Computed values

## GeSi3 (space group I-42d), +3% uniaxial strain along [100], other dimensions held
DFT (LDA) results
lowest optical phonon at the zone centre (negative if imaginary): 117.7 cm⁻¹

## ZnIn₂TiO₆ (space group R3, no. 146), -3% [0001] uniaxial strain
DFT-r2SCAN results
lowest optical phonon at the zone centre (negative if imaginary): 116.5 cm⁻¹
mean electronic relative permittivity: 4.907
long-wavelength refractive index (mean over directions): 2.215
birefringence (extraordinary less ordinary index): -0.136

## SrMn₂Bi₂ (space group I4/mmm, no. 139), at a pressure of 0.5 GPa
DFT-PBEsol results
lowest optical phonon at the zone centre (negative if imaginary): 44.03 cm⁻¹

## RePt₈ (space group I4/mmm, no. 139)
GFN1-xTB (tight binding) results
lowest optical phonon at the zone centre (negative if imaginary): -57.33 cm⁻¹

## MgZn3Si4As8 (space group P1)
DFT-r2SCAN results
lowest optical phonon at the zone centre (negative if imaginary): 63.43 cm⁻¹

## MgY₃C (space group Pm3̄m, no. 221), uniaxial ε_[110] = +3%, ε⊥ = 0
SevenNet-0 (machine-learned potential) results
lowest optical phonon at the zone centre (negative if imaginary): 95.12 cm⁻¹

## TaAs (space group I41md), +1.5% uniaxial strain along [001], other dimensions held
SevenNet-0+D3(BJ) (machine-learned potential) results
lowest optical phonon at the zone centre (negative if imaginary): 84.12 cm⁻¹

## Nb₂MnVPt₄ (space group Cmmm, no. 65)
SevenNet-l3i5 (machine-learned potential) results
lowest optical phonon at the zone centre (negative if imaginary): 45.71 cm⁻¹

## B4PAsSb2 (space group Pmm2), at 3 GPa
DFT-r2SCAN results
lowest optical phonon at the zone centre (negative if imaginary): 113.5 cm⁻¹
mean lattice thermal conductivity at 300 K: 165.0 W/(m K)
mean lattice thermal conductivity at 300 K with a single isotope of each element: 202.6 W/(m K)

## V₂In (space group I4/mmm, no. 139)
DFT-PBEsol results
lowest optical phonon at the zone centre (negative if imaginary): 164.2 cm⁻¹
resistivity from phonons at 300 K (in the basal plane): 11.67 μΩ cm
resistivity from phonons at 300 K (along c): 78.55 μΩ cm
electron-phonon coupling constant λ: 0.257
electrons' mean free path at 300 K: 7.519 nm

## Zr₃C₂ (space group C2/m, no. 12)
DFT-PBEsol results
lowest optical phonon at the zone centre (negative if imaginary): 182.1 cm⁻¹
electron-phonon coupling constant λ: 0.264
electrons' mean free path at 300 K: 8.831 nm

## SrSnSe2 (space group R-3m)
DFT-r2SCAN results
lowest optical phonon at the zone centre (negative if imaginary): 38.37 cm⁻¹